First-principles data

Q: What does r2SCAN+U give for MgMnV4O12 in C2, monoclinic?
A: The convex hull distance ΔE_hull is 0.0 meV atom⁻¹ and the mass density is 3.18 g/cc.

Q: What does r2SCAN+SOC give for holes in Bi2SiO5 in C2/c (remark: The holes are so heavy that they may hop rather than move in bands, which the calculation assumes)?
A: The S (600 K, doping 1e+18 cm⁻³) is 793 μV/K, the S (600 K, doping 1e+19 cm⁻³) is 594 μV/K, the S (600 K, doping 1e+20 cm⁻³) is 396 μV/K and the S (600 K, doping 1e+21 cm⁻³) is 197 μV/K.